1. CuPtO2 (Pmna), at 600 K: DFT-r2SCAN phonon thermal conductivity 20 W/(m K), lattice contribution to thermal conductivity in the isotopically pure limit 20 W/(m K), lattice thermal conductivity including grain-boundary scattering (100 nm grains) 11 W/(m K), lattice thermal diffusivity 6.1 mm²/s, volumetric specific heat at constant volume 3.27 MJ/(m³ K), anharmonic phonon line width in % of frequency (heat-capacity-weighted average) 1.5
2. orthorhombic erbium cobaltite, evaluated at temperature T = 600 K: r2SCAN+U cubic-to-harmonic force ratio in percent at classical thermal displacements 20, percentage share of four-phonon interactions in the scattering of heat-conducting phonons 9, percentage contribution of tunneling to thermal conductivity 10
3. orthorhombic Rh2InSi (Pmmn, no. 59): DFT-r2SCAN width of the hyperbolic frequency range 0.00 eV, interband ε2 averaged over 800–2500 nm 32
4. tetragonal sodium borohydride (P42/nmc, no. 137), p-type conduction: HSE06+SOC Seebeck coefficient at 600 K and a carrier concentration of 1e+18 cm⁻³ 779 μV K⁻¹, Seebeck coefficient at 600 K and a carrier concentration of 1e+19 cm⁻³ 581 μV K⁻¹, Seebeck coefficient at 600 K and a carrier concentration of 1e+20 cm⁻³ 384 μV K⁻¹, Seebeck coefficient at 600 K and a carrier concentration of 1e+21 cm⁻³ 203 μV K⁻¹
5. orthorhombic HoSnGe (Cmcm, no. 63): DFT-r2SCAN nearest-neighbour Ge–Ge distance 2.62 Å, nearest-neighbour Sn–Sn distance 2.92 Å, closest Ho–Ge contact distance 3.01 Å
6. monoclinic Rb2ZnPd2O6 (C2/m, no. 12): DFT-r2SCAN electron effective mass at 16° from [10−1] 1.2 m_e, electron m* (∥ b) 1.8 m_e, electron effective mass at 4° from [101] 5.5 m_e
7. rhombohedral Hf2FeAl3 (R-3m, no. 166): r2SCAN+SOC magneto-crystalline anisotropy energy density K_MCA -3.18 MJ/m³, magnetocrystalline energy -2.0 meV per magnetic atom, net spin magnetization 0.22 T
8. orthorhombic Al4GaN5 (Immm, no. 71): WC calculated band-gap energy 3.07 eV
9. monoclinic C6H14N4O6 (P21/c, no. 14): r2SCAN+rVV10 E_form -0.61 eV atom⁻¹
10. scheelite-type CaMoO4 (I41/a), O vacancy: DD-RSH-CAM (remark: further charges may be stable) no-phonon line energy for electron trapping by the defect in charge state +2 3.51 eV, Franck-Condon shift dFC for capture of an electron by a center of charge +2 1.46 eV, average phonon energy ⟨ħω⟩ for electron trapping at a defect of charge +2 74 meV, S (Huang–Rhys, lower bound) for e⁻ capture at q = +2 19.8, classical CC-diagram barrier to nonradiative electron trapping by a defect of charge +2 0.73 eV, luminescence peak if a centre of charge +2 captures an electron radiatively 2.06 eV
11. VGe2 (P6222): DFT-r2SCAN volume per atom 14.4 A^3/atom
12. monoclinic CrVSe3 (P21/m, no. 11): DFT-r2SCAN E_hull 17 meV/atom, E_coh per atom 4.06 eV atom⁻¹, crystallographic density Dx 5.57 g/cm^3
13. monoclinic Lu15ScO24 (C2, no. 5), evaluated at temperature T = 300 K: DFT-r2SCAN cubic-to-harmonic force ratio in percent at classical thermal displacements 14, percentage share of four-phonon interactions in the scattering of heat-conducting phonons 2, percentage contribution of tunneling to thermal conductivity 5
14. monoclinic sodium trihydrogen selenite (P21/c, no. 14), at the r2SCAN geometry: HSE06 with spin-orbit coupling calculated band-gap energy 5.80 eV; vs expt.: optical gap 4.95 eV (α, single crystal, 293 K, optical absorption edge)
15. monoclinic TaAsS (P21/c, no. 14): DFT-r2SCAN minimum optical phonon frequency ω_min at the Γ point (imaginary modes negative) 31.65 cm⁻¹
16. HfMo2O (Cmmm): LAK E_form -0.71 eV atom⁻¹
17. LaRh3 (R-3m), neutral La vacancy, site 6c at 0 0 0.14, La-rich: DFT-r2SCAN unrelaxed defect formation energy 4.84 eV, ΔM_tot 0.0 μ_B
18. tetragonal lithium oxide (P42/mnm, no. 136): DFT-r2SCAN maximum phonon wavenumber 780 cm⁻¹, highest longitudinal-optic mode frequency at the Brillouin zone centre 780 cm⁻¹, DOS-weighted average phonon frequency ωav 429 cm⁻¹, equivalent Debye temperature for the first phonon frequency moment 823 K, largest gap in the phonon spectrum 0 cm⁻¹, zero-point vibrational energy 79.8 meV/atom
19. 2H-MoSeS (P63mc): r2SCAN+rVV10 electron effective mass for density of states calculations 2.1 m_e, effective DOS Nc (T = 300 K) 7.5e+19 cm^-3, energy separation to the next conduction band 0.49 eV, effective mass of holes 0.83 m_e, mh* (DOS) 0.84 m_e, VB effective density of states at 300 K 1.9e+19 cm^-3
20. orthorhombic La3Ga2Al3 (Cmcm, no. 63): DFT-r2SCAN orbital-resolved DOS at EF for La 5d (eV⁻¹ per La atom) 0.98, orbital-resolved DOS at EF for La 4f (eV⁻¹ per La atom) 0.060, orbital-resolved DOS at EF for Ga 4s (eV⁻¹ per Ga atom) 0.012, orbital-resolved DOS at EF for Ga 4p (eV⁻¹ per Ga atom) 0.23, orbital-resolved DOS at EF for Al 3p (eV⁻¹ per Al atom) 0.31
21. hexagonal FeIrGa (P-62m, no. 189): DFT-r2SCAN closest Ir–Ga contact distance 2.53 Å, closest Fe–Ir contact distance 2.66 Å
22. cubic Ta11NbCr4 (Pm-3m, no. 221): DFT-r2SCAN crystallographic density Dx 14.53 g/cm^3, average nearest-neighbor distance 2.767 Å, lattice parameter a 6.398 Å, average bond length from Nb to its 8 closest atoms 2.763 Å, average bond length from Ta to its 8 closest atoms 2.771 Å
23. tetragonal Rh12IrPt3 (P4/mmm, no. 123): DFT-r2SCAN volume per atom 14.0 A^3/atom
24. monoclinic Ge2Nb2O7 (P21, no. 4): DFT-r2SCAN spontaneous polarization 34.6 μC/cm2, upper limit of the energy barrier to polarisation reversal 59.7 meV/atom, upper bound on the polar well depth -3.8 meV/atom, upper limit on the intrinsic ferroelectric switching field Esw 137 MV/cm, nonpolar reference energy per atom above the polar state 11.8 meV/atom